## BaCoRuO₆ (space group P312, No. 149)
r²SCAN+U results
volume of the unit cell (9 atoms): 124.9 Å³

## Zr4Rh7Ge6 (space group Im-3m)
r²SCAN results
volume of the unit cell (34 atoms): 542.3 Å³
volume per atom: 15.95 Å³

## Zr6InBi (space group Amm2)
r²SCAN results
unit cell volume (Z = 2): 364.8 Å³

## Ca₂CoPtN (space group P4/mmm, No. 123)
r²SCAN results
unit cell volume: 85.93 Å³
number of atoms in the cell: 5
volume per atom: 17.19 Å³

## Fe₇Ti₃O₁₅ (space group Cc, No. 9)
r²SCAN results
unit cell volume (100 atoms): 1020 Å³

## MgZn₂SSe₂ (space group Imm2, No. 44)
HSE results
volume of the unit cell: 276.4 Å³
number of formula units Z: 2

## Pb3Hg2Te5 (space group C2/m)
GGA-PBEsol results
volume of the conventional unit cell: 613.3 Å³
number of atoms in the cell: 20

## TiMoC (space group P3m1, No. 156)
r²SCAN results
cell volume V: 37.68 Å³
number of formula units Z: 1

## BeGeS3 (space group P21)
r²SCAN results
unit cell volume: 386.2 Å³
number of atoms in the cell: 20
volume per atom: 19.31 Å³

## rock-salt sodium bromide (space group Fm3̄m, No. 225)
r²SCAN0 results
volume of the conventional unit cell: 209.6 Å³
number of atoms in the cell: 8
volume per atom: 26.20 Å³

## Sc₂Co₃PtAg₂ (space group Fmmm, No. 69)
r²SCAN+rVV10 results
volume of the unit cell: 476.1 Å³
number of atoms in the cell: 32

## TaN2 (space group C2/m)
r²SCAN results
cell volume V: 289.2 Å³
number of atoms in the cell: 24
volume per atom: 12.05 Å³

## Pd5AlSn (space group P4/mmm)
r²SCAN results
cell volume (Z = 1): 112.5 Å³

## Ba₄HfRu₃O₁₂ (space group R3̄m, No. 166)
MACE-MPA-0 (machine-learned potential) results
cell volume V (hexagonal axes): 872.3 Å³
number of formula units Z: 3

## C₂Cl₄N₃P (space group Cmcm, No. 63)
HSE06+D3 results
volume of the unit cell (Z = 4): 823.2 Å³

## SrPtGe₂ (space group R3̄m, No. 166)
r²SCAN results
cell volume V (hexagonal axes): 262.0 Å³
number of atoms in the cell: 12

## Sr₃Tb₂Si₃O₁₂ (space group Ia3̄d, No. 230)
HSE results
unit cell volume: 2139 Å³
number of formula units Z: 8
volume per atom: 13.37 Å³

## Ca₂Hg₇ (space group P3̄m1, No. 164)
r²SCAN results
unit-cell volume: 220.5 Å³
number of atoms in the cell: 9

## InO (space group I4/mmm)
r²SCAN results
volume of the unit cell (Z = 4): 146.4 Å³
volume per atom: 18.30 Å³

## CsInTe2 (space group C2)
r²SCAN results
volume of the conventional unit cell (16 atoms): 838.6 Å³

## ScFeGe (space group P6̄2m, No. 189)
r²SCAN results
cell volume V: 147.2 Å³
number of atoms in the cell: 9

## NaLi₂P (space group P6₃/mmc, No. 194)
r²SCAN results
cell volume V: 143.8 Å³
number of formula units Z: 2
volume per atom: 17.98 Å³

## NaLiSe (space group P4/nmm)
SCAN results
cell volume V: 119.4 Å³
number of atoms in the cell: 6

## Mg₂Al₂S₃Te₂ (space group P3̄m1, No. 164)
optB86b-vdW results
unit-cell volume (9 atoms): 216.2 Å³

## Nd₅Ga₂ (space group C2/c, No. 15)
r²SCAN results
cell volume (Z = 4): 878.1 Å³

## Zn₂Sn (space group Cmcm, No. 63)
r²SCAN results
volume of the unit cell (12 atoms): 224.3 Å³

## ordered K₀.₅Rb₀.₅MgBi (space group P4mm, No. 99)
GGA-PBEsol results
volume of the conventional unit cell: 204.6 Å³
number of atoms in the cell: 6
volume per atom: 34.09 Å³

## SnCl₄ (tetrachlorostannane) (space group P2/c, No. 13)
PBE+D3(BJ) results
remark: doubtful
unit cell volume: 272.1 Å³
number of formula units Z: 2

## ErCoC₂ (space group Amm2, No. 38)
r²SCAN results
unit cell volume: 92.40 Å³
number of atoms in the cell: 8

## Sr2AgSb (space group R-3m)
DFT-LDA results
volume of the conventional unit cell (hexagonal axes): 344.9 Å³
number of atoms in the cell: 12
volume per atom: 28.74 Å³

## Ti₃TaSi₈ (space group Cm, No. 8)
GGA-PBEsol results
unit-cell volume: 338.0 Å³
number of formula units Z: 2

## ordered CdS₀.₅Se₀.₂₅Te₀.₂₅ (space group P3m1, No. 156)
GGA-PBEsol results
conventional cell volume (8 atoms): 220.9 Å³